crystal; space group; case; method; remark; result; experiment
ScCoSi3; Cmmm; -; PBE; -; "density 4.09 g/cm³; energy above competing phases 9 meV/atom; cohesive energy 5.17 eV/atom; states at Fermi level 0.48 per eV per atom"; -
PbSnSeS; P21/m; -; HSE06; -; calculated least direct gap 1.24 eV; -
VIrB; P-62m; no spin; r²SCAN; -; volume 11.0 Å³ per atom; -
zinc selenite (ZnSeO3); R-3; -; HSE06; -; calculated least direct gap 5.10 eV; -
TaRhGe; Pnma; -; a learned potential, quasi-harmonic to first order, on a structure that the potential relaxed and DFT didn't; -; "mean linear thermal expansion at 300 K by a learned potential 7.1 10⁻⁶/K; mean linear thermal expansion from 300 to 1000 K by a learned potential 7.4 10⁻⁶/K; mean Grüneisen parameter at 300 K by a learned potential 1.92; thermal pressure coefficient at 300 K by a learned potential 4.90 MPa/K; thermal expansion along a at 300 K by a learned potential 4.6 10⁻⁶/K; thermal expansion along b at 300 K by a learned potential 8.0 10⁻⁶/K"; -
elpasolite K2NaInF6; -; -; PBEsol; -; "shear modulus (Hill average) 22.73 GPa; Young's modulus (Hill average) 57.92 GPa; elastic constant C11 89.40 GPa; elastic constant C12 19.36 GPa; elastic constant C44 16.90 GPa"; -
tetragonal molybdenum monoboride; -; -; time-dependent LDA; -; main peak of electron energy loss by TDDFT 26.3 eV; -
Rb2GeBr2Cl2; Fmm2; -; r²SCAN; -; electronic permittivity 3.67; -
carbon (C); Fmmm; two-dimensional structure, 2 layers; rVV10; -; cleavage energy 0.44 J/m²; -
potassium triborate (KB3O5); Cc; -; r²SCAN; -; formation energy -2.57 eV per atom; K2B6O10 (phase not stated): formation enthalpy -1107.4 kcal/mol (polycrystal, 298 K, solution calorimetry)
La2RuN3; Immm; -; PBEsol; the magnetic order is undecided; "largest atomic moment 0.15 μB; magnetisation 0.00 T; size of the spin polarisation at Fermi level 0.0 %; lead of parallel spins over the best other order -2 meV per magnetic atom"; -
CaPt2O4; P42/mmc; -; r²SCAN; -; "density 8.89 g/cm³; energy above competing phases 118 meV/atom; cohesive energy 4.87 eV/atom; states at Fermi level 0.65 per eV per atom"; -
Cs2AsP2; Fmmm; -; r²SCAN; -; mean electron effective mass 1.15 electron masses; -
Hf2CuAl; Fm-3m; -; PBEsol; without LO-TO splitting; highest zone-center phonon frequency 305 cm⁻¹; -
nickelic oxide (Ni2O3); Cc; -; r²SCAN+U; -; density 5.83 g/cm³; Ni2O3 (phase not stated): density 4.83 g/cm³
cubic perovskite potassium manganese trichloride; -; -; r²SCAN+U+rVV10 fit to orders, mean field; -; mean-field Néel temperature by the fit to orders 175 K; -
Ga; Cmce; -; PBEsol; -; resistivity at 300 K 12.5 μΩ cm; resistivity 15.05 μΩ cm (polycrystal, 293 K)
LiSc3Al3Si2; P-62m; -; PBE; -; formation energy -0.55 eV per atom; -
CsKI2F4; C2/c; -; r²SCAN+rVV10; -; volume 25.3 Å³ per atom; -
GdPt3Ga6; P-6m2; -; r²SCAN; -; formation energy -0.64 eV per atom; -
YBi2O4Cl; P4/mmm; -; r²SCAN+rVV10; -; "density 7.66 g/cm³; energy above competing phases -88 meV/atom; cohesive energy 5.07 eV/atom"; -
GaScN2; P3m1; -; PBEsol; -; "lowest optical phonon at the zone centre (negative if imaginary) 145.8 cm⁻¹; mean lattice thermal conductivity at 300 K 48.90 W/(m K); lattice thermal conductivity across the c axis at 300 K 54.09 W/(m K); lattice thermal conductivity along the c axis at 300 K 38.50 W/(m K); mean lattice thermal conductivity at 300 K with a single isotope of each element 50.41 W/(m K)"; -
TiRhCuAl; P4mm; -; PBEsol; -; elastic Debye temperature 431.4 K; -
Ti3Ru2Os; P-3m1; -; PET-OMAD-S (machine-learned potential); -; "shear modulus (Hill average) 108.3 GPa; Young's modulus (Hill average) 278.4 GPa; highest zone-centre vibration of the computed cell 277.4 cm⁻¹; energy of mixing from TiOs and TiRu in the Pm-3m structure 0.266 meV/atom; Poisson's ratio (Hill average) 0.285; longitudinal speed of sound in a polycrystal 5.866 km/s"; -
AcBN2; Cmc21; -; HSE06; -; calculated least direct gap 3.28 eV; -
niobium-doped WS2 with a dopant concentration of 10^20.54 cm⁻³, grown at 1100 °C and anion share 0.6; -; -; VASP (PBEsol with hybrid band edges); an upper limit; log10 of the compensating charge per cm³ 12; -
beta-carborundum(1 1 0) surface; -; 12.3 Å film, hydrogen-capped; PBE; -; surface electron affinity 3.27 eV; -
chalcopyrite MgSnP2; -; -; PBE; -; volume 25.5 Å³ per atom; -
Ga7Al; Pm; wavelength: 633, thickness: 10; r²SCAN+rVV10; -; "chroma C* 7; share of sunlight that a flat surface absorbs 32 %; share of daylight that a film 10 nm thick passes 7 %; width of the hyperbolic range of photon energy 0.04 eV"; -
α-hafnium metal; -; at 4.5 GPa; LDA; -; lowest optical phonon at the zone centre (negative if imaginary) 73.31 cm⁻¹; -
BaNiC2; P4/nmm; -; r²SCAN+rVV10; -; "density 4.42 g/cm³; energy above competing phases 28 meV/atom; cohesive energy 5.74 eV/atom"; -
HfMoO4(TeO3); P3m1; -; r²SCAN+D4; -; net magnetic moment 0.00 μB per atom; -